Calculated properties

Within PBEsol, Cu2In4SbPSe4 in C222 is found to have a lowest optical phonon at the zone centre (negative if imaginary) of 40.44 cm⁻¹.

tetragonal Mg1 N1 O1 Sc1 in P4/mmm was studied in PET-OMAD-S (machine-learned potential), where its lowest optical phonon at the zone centre (negative if imaginary) equals 249.5 cm⁻¹, its mean lattice thermal conductivity at 300 K equals 23.24 W/(m K), its lattice thermal conductivity across the c axis at 300 K equals 24.03 W/(m K), its lattice thermal conductivity along the c axis at 300 K equals 21.66 W/(m K) and its mean lattice thermal conductivity at 300 K with a single isotope of each element equals 23.88 W/(m K).

Within PBEsol, chalcopyrite CuGaTe$_{2}$ in I$\bar{4}$2d is found to have a lowest optical phonon at the zone centre (negative if imaginary) of 55.72 cm⁻¹.

Within r²SCAN+D3(BJ), monoclinic Pt2 S2 Se1 Te1 in Pm is found to have a lowest optical phonon at the zone centre (negative if imaginary) of 98.28 cm⁻¹.

Within PBEsol, monoclinic In1 O4 W1 in P2$_{1}$/c (-2.4% strain applied along the [100] axis) is found to have a lowest optical phonon at the zone centre (negative if imaginary) of 82.43 cm⁻¹.

YZrIr2Al in I-4m2 (+2.4% uniaxial strain along [001], other dimensions held) was studied in PBEsol, where its lowest optical phonon at the zone centre (negative if imaginary) equals 82.29 cm⁻¹.

orthorhombic Bi1 Ga1 In3 P3 in Pmm2 was studied in r2SCAN (remark: metallic, and in good metals electrons carry most of the heat; the lattice part leaves out scattering by electrons, so may be too high), where its lowest optical phonon at the zone centre (negative if imaginary) equals 29.62 cm⁻¹, its mean lattice thermal conductivity at 300 K equals 7.012 W/(m K) and its mean lattice thermal conductivity at 300 K with a single isotope of each element equals 7.044 W/(m K).

hexagonal As1 Bi2 Li4 P1 Sr4 in P$\bar{6}$m2 was studied in PET-MAD-S 1.6 (machine-learned potential), where its lowest optical phonon at the zone centre (negative if imaginary) equals 38.78 cm⁻¹.